Simulation summary

## hexagonal CaAuP in P6₃/mmc, no. 194
LDA results
unit cell volume: 118.6 Å³
number of atoms in the cell: 6

## tetragonal CuTa₂Sb₃ in P4̄m2, no. 115
SCAN+rVV10 results
unit cell volume (Z = 1): 114.9 Å³
volume per atom: 19.15 Å³

## orthorhombic TaNb₃Au in Cmmm, no. 65
HSE06 results
unit cell volume: 353.8 Å³
number of formula units Z: 4

## tetragonal Mn₄Hf₄Ge₇ in I4/mmm, no. 139
PBE results
unit-cell volume: 939.6 Å³
number of atoms in the cell: 60